According to TASK, triclinic Hf3SnO8 (space group P-1) has a theoretical excess of the least direct gap over the band gap in TASK of 0.03 eV.
According to TASK, orthorhombic aluminum titanate (space group Pnma) has a theoretical excess of the least direct gap over the band gap in TASK of 0.02 eV.
According to TASK, monoclinic Ba3Ag2S4 (space group C2/m) has a theoretical excess of the least direct gap over the band gap in TASK of 0.00 eV.
According to TASK, double perovskite NaLaMgWO6 (space group C2/m) has a theoretical excess of the least direct gap over the band gap in TASK of 0.07 eV.